Simulation summary

trigonal Mg3Be2P2S2 (P-3m1) / HSE06+D3 / conventional cell volume (Z = 1): 134.9 Å³ / volume per atom: 14.99 Å³